formula & space group & theory & energy above hull (E_hull) [meV atom⁻¹] & cohesive energy (E_coh) [eV per atom] & total DOS at the Fermi energy [per eV per atom] & γ_bare [mJ/(mol K²)] & mass per unit volume [g/cm³] & ΔH_f (incl. SOC) [eV per atom] \\
\hline
Ba2Sr3Au4 & No. 14 & r2SCAN & 0.0 & 3.32 & 0.58 & 12.33 & 7.44 & -0.751 \\